Computed values

rhombohedral AuSiP (space group R3m, no. 160)
functional: HSE
ε_∞: 11.1
refractive index n: 3.33
optical anisotropy Δn: 0.092
electronic zero-frequency reflectivity R(0): 0.290
electronic contribution to the polarizability: 11.2 Å³ per formula unit

Cu2HgSiSe4 (space group Pmn21)
functional: r²SCAN
ε_∞: 10.5
lattice contribution to the static dielectric constant: 4.76
refractive index n: 3.24
optical anisotropy Δn: 0.127
electronic zero-frequency reflectivity R(0): 0.279
electronic contribution to the polarizability: 32.7 Å³ per formula unit

laffittite (AgHgAsS₃)
functional: HSE
ε_∞: 7.34
refractive index n: 2.71
optical anisotropy Δn: 0.222
electronic zero-frequency reflectivity R(0): 0.212
electronic contribution to the polarizability: 22.0 Å³ per formula unit

tetragonal lead titanium oxide (space group P4₁22, no. 91)
functional: HSE
ε_∞: 6.16
frequency of the lowest-lying optic mode at the zone centre: -40 1/cm
highest Γ-point phonon frequency including LO–TO splitting: 732 1/cm
measured: PbTiO3 (P4mm): electronic permittivity = 7 (300 K)

monoclinic CsTlSe₄ (space group Cm, no. 8)
functional: r²SCAN+rVV10 shifted to the HSE06 gap
ε_∞: 31.5
long-wavelength Δn: 5.608
optical anisotropy Δn (589 nm): 2.749
photon energy hν at the 1 per micron onset of direct absorption: 0.41 eV
theoretical blueshift of the absorption onset from the bandgap: 0.05 eV

MnV3(PO4)6 (space group P1)
functional: HSE
ε_∞: 4.30
refractive index n: 2.07
optical anisotropy Δn: 0.063
electronic zero-frequency reflectivity R(0): 0.122
electronic contribution to the polarizability: 52.6 Å³ per formula unit

trigonal BaMgMo₂O₈ (space group P3̄m1, no. 164)
functional: HSE
ε_∞: 2.87
refractive index n: 1.70
optical anisotropy Δn: 0.076
electronic zero-frequency reflectivity R(0): 0.067
electronic contribution to the polarizability: 18.5 Å³ per formula unit

hexagonal silicon dioxide (space group P6₃22, no. 182)
functional: r²SCAN
remark: has imaginary modes
ε_∞: 2.09
refractive index n: 1.45
optical anisotropy Δn: 0.004
electronic zero-frequency reflectivity R(0): 0.033
electronic contribution to the polarizability: 2.99 Å³ per formula unit
frequency of the highest polar LO mode: 1290 1/cm
measured: SiO2 (amorphous): electronic permittivity = 2.25, refractive index = 1.46 (infrared); SiO2 (quartz, P3121): size of the birefringence = 0.009 (approximate value)

monoclinic KZnBr₃·2H₂O (space group P2₁/c, no. 14)
functional: r²SCAN
ε_∞: 2.71
lattice contribution to the static dielectric constant: 3.98
refractive index n: 1.65
optical anisotropy Δn: 0.053
electronic zero-frequency reflectivity R(0): 0.059
electronic contribution to the polarizability: 17.7 Å³ per formula unit

monoclinic Sr₂LuIrO₆ (space group P2₁/c, no. 14)
functional: HSE
ε_∞: 5.65
refractive index n: 2.38
optical anisotropy Δn: 0.072
electronic zero-frequency reflectivity R(0): 0.166
electronic contribution to the polarizability: 19.4 Å³ per formula unit

triclinic Cu₂C₄N₂H₃SCl (space group P1̄, no. 2)
functional: HSE
ε_∞: 4.16
refractive index n: 2.04
optical anisotropy Δn: 0.318
electronic zero-frequency reflectivity R(0): 0.117
electronic contribution to the polarizability: 18.7 Å³ per formula unit

monoclinic NaC₂O₃N₂H₃ (space group P2₁/m, no. 11)
functional: r²SCAN
ε_∞: 2.94
lattice contribution to the static dielectric constant: 2.19
refractive index n: 1.71
optical anisotropy Δn: 0.657
electronic zero-frequency reflectivity R(0): 0.069
electronic contribution to the polarizability: 10.3 Å³ per formula unit

perovskite strontium hafnium sulfide (space group Pnma, no. 62)
functional: r²SCAN
ε_∞: 7.33
lattice contribution to the static dielectric constant: 30.9
refractive index n: 2.71
optical anisotropy Δn: 0.069
electronic zero-frequency reflectivity R(0): 0.212
electronic contribution to the polarizability: 18.9 Å³ per formula unit

tetragonal Ga₂MoO₆ (space group P4₂/mnm, no. 136)
functional: HSE
ε_∞: 5.39
refractive index n: 2.32
optical anisotropy Δn: 0.145
electronic zero-frequency reflectivity R(0): 0.158
electronic contribution to the polarizability: 13.2 Å³ per formula unit

tetragonal FeWO₄Cl (space group P4/nmm, no. 129)
functional: r²SCAN+U+rVV10 and HSE06
remark: has imaginary modes
ε_∞: 3.89
lattice contribution to the static dielectric constant: 6.26
refractive index n: 1.97
optical anisotropy Δn: 0.008
electronic zero-frequency reflectivity R(0): 0.107
electronic contribution to the polarizability: 13.4 Å³ per formula unit

Cu2BeSiSe4 (space group I-42m)
functional: r²SCAN
ε_∞: 7.90
lattice contribution to the static dielectric constant: 1.94
refractive index n: 2.81
optical anisotropy Δn: 0.145
electronic zero-frequency reflectivity R(0): 0.226
electronic contribution to the polarizability: 26.2 Å³ per formula unit